In experiments on UO2 (Fm-3m), the density is 10.9 g/cm³ (288 to 298 K). When UO2 (Fm-3m) is calculated with r2SCAN+U, the convex hull distance ΔE_hull is 14 meV/atom and the mass per unit volume is 10.86 g/cm3. When the francium technetium fluoride Fr₂TcF₆ (P-3m1) is calculated with r2SCAN meta-GGA, the convex hull distance ΔE_hull is 0.0 meV/atom, the mass per unit volume is 6.07 g/cm3 and the energy of formation including the spin-orbit interaction is -2.844 eV atom⁻¹. When ZnW2O6 (Cc) is calculated with r2SCAN+U, the convex hull distance ΔE_hull is 105 meV/atom and the mass per unit volume is 8.24 g/cm3. When Ag2Te4O11 (P-1) is calculated with r2SCAN meta-GGA, the convex hull distance ΔE_hull is 0.0 meV/atom, the cohesive energy E_c is 3.59 eV atom⁻¹, the mass per unit volume is 6.66 g/cm3 and the energy of formation including the spin-orbit interaction is -0.867 eV atom⁻¹. We ran r2SCAN meta-GGA on Sr₂CuP₂O₈ (C2/m) and found that its convex hull distance ΔE_hull is 0.0 meV/atom, its cohesive energy E_c is 5.53 eV atom⁻¹ and its mass per unit volume is 3.85 g/cm3. We ran r2SCAN meta-GGA on BeSrAsH (P3m1) and found that its convex hull distance ΔE_hull is 0.0 meV/atom, its cohesive energy E_c is 3.56 eV atom⁻¹ and its mass per unit volume is 4.38 g/cm3. We ran r2SCAN+rVV10 on the potassium lanthanum neptunium telluride K₄LaNp₃Te₈ (R-3m) and found that its convex hull distance ΔE_hull is 0.0 meV/atom, its cohesive energy E_c is 4.18 eV atom⁻¹, its mass per unit volume is 5.66 g/cm3 and its energy of formation including the spin-orbit interaction is -1.467 eV atom⁻¹. We ran r2SCAN+rVV10 on the indium tin telluride In₆SnTe₁₀ (C2) and found that its convex hull distance ΔE_hull is 0.0 meV/atom, its cohesive energy E_c is 3.01 eV atom⁻¹, its mass per unit volume is 5.66 g/cm3 and its energy of formation including the spin-orbit interaction is -0.397 eV atom⁻¹.